Computed values

Task: estimate the G0W0 from HSE06 result for Li4CoTeO6 [C2, monoclinic].
Answer: spin-conserving Eg^dir (G0W0/HSE06) 4.83 eV, energy separation between spin-up and spin-down conduction band minima from one-shot GW on HSE06 0.06 eV, HSE06+G0W0 band gap 4.74 eV and VBM exchange splitting ΔEex (G₀W₀/HSE06) 0.64 eV